Simulation summary

ZrNI in P4/nmm by rev-vdW-DF2 → unit-cell volume 131.8 Å³, number of atoms in the cell 6, volume per atom 21.97 Å³
NbLiB4 in Immm by DFT-PBE → unit-cell volume (12 atoms) 107.5 Å³, volume per atom 8.960 Å³
SnAg in P2_1/m by PET-OMat-S (machine-learned potential) → unit-cell volume (4 atoms) 89.71 Å³
ScYSe2 in Cm by MACE-MPA-0 (machine-learned potential) → unit-cell volume (Z = 2) 180.6 Å³, volume per atom 22.58 Å³
chalcopyrite GaAgSe2 by DFT-r2SCAN → unit-cell volume 397.9 Å³, number of formula units Z 4, volume per atom 24.87 Å³
VGaCuO5 in Pnma by r2SCANh → unit-cell volume 377.0 Å³, number of atoms in the cell 32, volume per atom 11.78 Å³
cubic ZrBaO3 by revPBE → unit-cell volume 76.70 Å³, number of atoms in the cell 5, volume per atom 15.34 Å³
Sn2Ga2Zn2Sb5As in C2 by PET-OMat-S (machine-learned potential) → unit-cell volume 742.0 Å³, number of formula units Z 2, volume per atom 30.92 Å³